When Cd$_{4}$OF$_{6}$ in P4$_{2}$/nmc is calculated with r2SCAN, the Fröhlich polaron constant α of conduction electrons is 2.42, the stabilisation energy of the electron polaron is 112 meV, the electron effective mass including polaronic renormalisation is 0.60 m₀, the valence-band Fröhlich constant is 10.3 and the average ħω_LO is 45 meV.